Computed values

compound, symmetry, system, method, remark, result, experimental value
Rb₂Pu(BO₃)₂, "R3̄m, No. 166", -, DFT-r2SCAN, -, electron density of states mass 3.8 m_e; effective density of conduction states at 300 K 1.8e+20 per cm³; distance to the next conduction band of its spin 0.26 eV; distance to the conduction bottom of the other spin 0.99 eV; hole mass 2.2 m_e; hole density of states mass 3.1 m_e, -
Sr₂CuPoO₆, "I4/m, No. 87", -, DFT-r2SCAN, -, formation energy -1.81 eV per atom, -
NaYHgS₃ (0 1 0) surface, "Cmcm, No. 63", -, r²SCAN+rVV10, the crystal distorts in a learned potential, surface semilocal ionisation energy 4.41 eV; surface semilocal electron affinity 2.52 eV, -
Mg2IrAu, Fm-3m, -, DFT-r2SCAN, -, unscreened plasma energy of free electrons 6.73 eV; lowest plasmon 14.90 eV; plasmonic quality −ε1/ε2 at 633 nm 0.79; sunlight absorbed by an opaque piece 28 %; daylight through a 10 nm film 31 %; mean interband ε2 from 800 to 2500 nm 31, -
Cs₂SnAs₂, "Ibam, No. 72", -, r²SCAN+rVV10, -, energy above hull 0.0 meV/atom; cohesive energy 2.83 eV/atom; density 4.52 g/cm³; formation energy with spin-orbit coupling -0.597 eV/atom, -
MgRhAl₄, "Pmma, No. 51", -, DFT-r2SCAN, -, mean Bader charge (Mg) 1.55 e; mean Bader charge (Rh) -4.82 e; mean Bader charge (Al) 0.82 e, -
Sc2(SeO3)2(SeO4), P21/c, "Se vacancy, site 4e at 0.29 0.1 0.05, in equilibrium with the phases into which the crystal would decompose", r²SCAN with HSE06 band edges, -, formation energy with Fermi level at valence band top (charge +2) 1.39 eV; formation energy with Fermi level at valence band top (charge +1) 1.57 eV; formation energy with Fermi level at valence band top (charge 0) 3.71 eV; formation energy with Fermi level at valence band top (charge -1) 6.25 eV; formation energy with Fermi level at valence band top (charge -2) 9.47 eV, -
Mg₄PdAg₃, "P4/mmm, No. 123", -, DFT-r2SCAN, -, "electrons per atom (filled shells, Pd 4d) 9.7; band centre from the Fermi level (filled shells, Pd 4d) -3.11 eV; electrons per atom (filled shells, Ag 4d) 9.9; band centre from the Fermi level (filled shells, Ag 4d) -5.38 eV", -
Ho₆Mn₂₃, "Fm3̄m, No. 225", -, DFT-r2SCAN, -, formation energy -0.11 eV per atom, -
AgGaGe₂O₆, "C2/c, No. 15", -, r²SCAN shifted to the HSE06 gap, -, refractive index at 589 nm (at 13° from a) 1.77; refractive index at 589 nm (along b) 1.80; refractive index at 589 nm (at 34° from c) 1.81, -
Ca₂Pd₄GaSi₃, "P4̄m2, No. 115", -, DFT-r2SCAN, -, absorption of a small sphere in water (400 to 700 nm) 36 μm²/μm³; absorption of a small sphere in water (700 to 1350 nm) 4.5 μm²/μm³, -
stannic fluoride, "Cmmm, No. 65", -, r²SCAN+rVV10, -, energy above hull 70 meV/atom; cohesive energy 4.01 eV/atom; density 5.13 g/cm³; formation energy with spin-orbit coupling -2.598 eV/atom, "SnF4 (I4/mmm): cohesive energy 3.69 eV per atom (heats of formation), density 4.78 g/cm³ (292 K), formation enthalpy -1188 kJ/mol (298.15 K)"
Ni₃Ru₂Al₆, "P3̄m1, No. 164", -, DFT-r2SCAN, -, theoretical band gap 0.00 eV, -
orthorhombic trichromium dicarbide, -, -, DFT-r2SCAN, -, density 6.71 g/cm³; energy above competing phases -4 meV/atom; cohesive energy 5.14 eV/atom; states at Fermi level 0.47 per eV per atom, "density 6.68 g/cm³ (orthorhombic, theoretical density), cohesive energy 5.59 eV per atom (from measured formation heat and elemental cohesive energies)"
Hf₄CuGe₄, "C2/m, No. 12", -, DFT-r2SCAN, -, unscreened plasma energy of free electrons 3.25 eV; least unscreened plasma energy over polarisations 2.90 eV; lowest plasmon 18.45 eV; sunlight absorbed by an opaque piece 48 %; daylight through a 10 nm film 24 %; width of hyperbolic range 0.00 eV, -
"hexagonal Cr₂AlC(0001)/hexagonal WN(0001) interface, coincidence cell 2", -, -, r²SCAN+rVV10, -, work of separation 6.62 J/m²; shortest distance across 2.39 Å; contact potential -0.574 eV, -